Simulation summary

Calculations on ordered YIn1.5Al1.5 [No. 47] with DFT (PBEsol) yield a lowest zone-center optical phonon frequency (negative if imaginary) of 78.45 cm⁻¹, an electron-phonon interaction constant lambda of 0.355 and a mean free path of electrons at 300 K of 11.50 nm.

With r2SCAN meta-GGA, we obtain for ZnVTeO6 [No. 15] a hull distance of 87 meV per atom, an E_coh of 4.50 eV per atom, a theoretical density of 5.71 g cm⁻³ and an E_form (SOC) of -1.668 eV per atom.